DFT results

crystal  symmetry  functional  result
A15 V3Sn  -  DFT (PBE)  unit cell volume (8 atoms) 122.2 Å³
NaLaHf2O6  Amm2  SevenNet-0 (machine-learned potential)  unit cell volume 278.8 Å³; number of atoms in the cell 20
Y3NiSb3  I-4m2  DFT (r2SCAN)  unit cell volume 368.8 Å³; number of formula units Z 2; volume per atom 26.34 Å³
Ba4As9P3  P1  hybrid DFT (HSE06)  unit cell volume 447.7 Å³; number of atoms in the cell 16; volume per atom 27.98 Å³
rhombohedral MgCd2Hg2Te5  R3m  DFT (PBEsol)  unit cell volume (hexagonal axes) 1024 Å³; number of formula units Z 3
orthorhombic Mg6CuSn  Amm2  CHGNet 0.3.0 (machine-learned potential)  unit cell volume 340.7 Å³; number of formula units Z 2; volume per atom 21.30 Å³
monoclinic ordered W0.25Mo0.75Si2  C2/m  DFT (PBEsol)  unit cell volume (24 atoms) 319.5 Å³
orthorhombic CoNi11Zn4C2  Fmmm  SevenNet-0 (machine-learned potential)  unit cell volume 794.6 Å³; number of atoms in the cell 72
hexagonal YPt2Al  P63/mmc  DFT (r2SCAN)  unit cell volume (Z = 2) 149.1 Å³; volume per atom 18.64 Å³
rhombohedral SrAgTeBr  R-3m  r²SCAN+rVV10  unit cell volume (hexagonal axes) 748.6 Å³; number of formula units Z 6; volume per atom 31.19 Å³
cubic Hf4Ir4Bi3Sb  P-43m  hybrid DFT (HSE06)  unit cell volume 258.4 Å³; number of atoms in the cell 12; volume per atom 21.53 Å³
LuIrAl  P-62m  DFT (LDA)  unit cell volume (Z = 3) 157.2 Å³; volume per atom 17.47 Å³
PbHgSSe  R-3m  DFT (r2SCAN)  unit cell volume (hexagonal axes) 600.3 Å³; number of atoms in the cell 24
monoclinic Al4S4TeSe  Cm  rev-vdW-DF2  unit cell volume 447.4 Å³; number of formula units Z 2; volume per atom 22.37 Å³
orthorhombic Na4LiCuF8  Cmmm  DFT (r2SCAN)  unit cell volume (28 atoms) 367.6 Å³
Pb2Sb3O9Br  R-3  HSE06+D3  unit cell volume (hexagonal axes, 90 atoms) 1475 Å³
NaSO4  P-1  DFT (PBEsol)  unit cell volume 156.1 Å³; number of formula units Z 2; volume per atom 13.01 Å³
hexagonal ordered In1.5Al0.5O3  P-6m2  hybrid DFT (HSE06)  unit cell volume 121.9 Å³; number of atoms in the cell 10; volume per atom 12.19 Å³
VNbCSi  R3m  MACE-MPA-0 (machine-learned potential)  unit cell volume (hexagonal axes, Z = 3) 156.8 Å³; volume per atom 13.06 Å³
trigonal BaGaAs  P3m1  MS2  unit cell volume (Z = 1) 84.91 Å³
PdNiSi  P4/nmm  PET-OMat-S (machine-learned potential)  unit cell volume (6 atoms) 77.07 Å³
rhombohedral MgHfN2  R-3m  r²SCAN+rVV10  unit cell volume (hexagonal axes, Z = 3) 133.7 Å³
RuCu4Al5  P4/mmm  MACE-MPA-0 (machine-learned potential)  unit cell volume (Z = 1) 132.8 Å³